Computed values

crystal & space group & method & formation energy [eV per atom] \\
\hline
Zr2TeSe & P-6m2 & BEEF-vdW & -1.0 \\